Formula & Symmetry & System & Theory & Remark & Result \\
\hline
Co$_2$AsTe$_2$ & P6$_3$/mmc & two-dimensional crystal, number of layers: 3 & r2SCAN+D3(BJ) & - & energy of cleavage 0.52 J/m² \\
LaNiPdSn2 & P4/nmm & - & r2SCAN meta-GGA & - & ω$_p$ 4.45 eV; Fermi-surface rms average of v$_F$ 5.06 ×10⁵ m/s; product of resistivity and mean free path 13.3 ×10⁻¹⁶ Ω m²; plasma frequency along the direction where it is lowest 3.35 eV; highest plasma frequency ω$_p$ in any direction 4.92 eV; resistivity scaling figure of merit ρλ for the best axis 11.1 ×10⁻¹⁶ Ω m² \\
NaCl-type SrO & - & H$_\text{i}$ & HSE06 hybrid DFT & - & (+1/-1) CTL above the VBM 3.47 eV; (+1/-1) CTL below the CBM 1.33 eV \\
NaCa2PuBr8 & P2/m & - & r2SCAN+rVV10 & - & E_above_hull 32 meV per atom; cohesive energy of the solid 3.82 eV/atom; crystallographic density D$_x$ 4.22 g/cc; formation enthalpy with spin-orbit coupling -2.051 eV/atom \\
Cs5AtBr4 & Immm & - & r2SCAN+rVV10 & - & V$_{zz}$ at the At nucleus 7.38 ×10²¹ V/m²; electric field gradient asymmetry η at the astatine nucleus 0.97 \\
C$_{13}$H$_{14}$ClN$_3$O$_3$ & P$\bar{1}$ & - & r2SCAN+rVV10 & - & formation energy from the elements -0.23 eV/atom \\
SrAlInSnO$_6$ & R3 & - & HSE06 hybrid DFT & - & crystallographic density D$_x$ 6.080 g/cc; mean nearest-neighbor separation 2.020 angstrom; lattice parameter a 5.350 angstrom; cell parameter along the c axis 14.68 angstrom; average distance d$_{avg}$ from In to the 6 nearest atoms 2.195 angstrom; average distance d$_{avg}$ from Al to the 6 nearest atoms 1.958 angstrom \\
CaPtGa$_4$ & Cmcm & - & r2SCAN meta-GGA & - & worst-axis ρ$_{0λ}$ 23.0 ×10⁻¹⁶ Ω m² \\
MnFeCo2 & Imm2 & - & r2SCAN meta-GGA & metallic, and in good metals electrons carry most of the heat & B/G 1.63; v$_l$ 6.25 km/s; shear wave velocity 3.64 km/s; Debye sound velocity v$_D$ 4.03 km/s; Debye temperature 528 K; glass limit of κ$_{lat}$ 1.5 W/m·K \\
Zr$_2$NiPtSn$_2$ & Pm & - & HSE06 hybrid DFT & - & calculated electronic band gap 0.62 eV \\
Tl3OsBr2Cl6 & C2/m & - & r2SCAN+rVV10 shifted to the HSE06 gap & - & index of refraction at 589 nm along a principal axis tilted 12° from a 1.86; refractive index n along [010] at λ = 589 nm 2.08; refractive index at 589 nm at 15° to the c axis 2.11 \\
NiNb$_4$Se$_8$ & P6$_3$/mmc & - & r2SCAN meta-GGA & with most of the surface rearranged & elongation of the equilibrium morphology 1; particle flatness (Wulff model) 2.15; area fraction of the dominant facet family in the Wulff shape 45 %; surface energy weighted by Wulff facet area fractions 0.63 J/m²; nanoparticle formation energy (size 5 nm) -0.841 eV/atom; ECS sphericity 0.85 \\
ScAm$_3$O$_6$ & R$\bar{3}$ & - & HSE06 hybrid DFT & - & calculated smallest direct band-gap energy E$_g$,dir 2.63 eV \\
InSn & P2$_1$/m & - & r2SCAN meta-GGA & - & V/N 26.9 A^3/atom \\
La$_2$NiIr$_4$As$_3$ & P$\bar{4}$m2 & - & r2SCAN meta-GGA & - & G-modulus 71.7 GPa; tensile modulus 189 GPa; Poisson ratio (ν) 0.32; crystallographic density D$_x$ 12.2 g/cc; incompressibility K 172 GPa; A^U 0.04 \\
Ti$_6$AlAs$_2$ & P$\bar{6}$2m & - & r2SCAN meta-GGA & - & formation energy from the elements -0.70 eV/atom \\